We ran r2SCAN on CaZn2AlSi [Imm2] and found that its absorption cross section per unit volume of a small sphere in water from 400 to 700 nm is 9.1 μm²/μm³ and its absorption cross section per unit volume of a small sphere in water from 700 to 1350 nm is 7.5 μm²/μm³.

When Ba3YB24 [P4/mmm] is calculated with r2SCAN, the absorption cross section per unit volume of a small sphere in water from 400 to 700 nm is 4.5 μm²/μm³ and the absorption cross section per unit volume of a small sphere in water from 700 to 1350 nm is 10 μm²/μm³.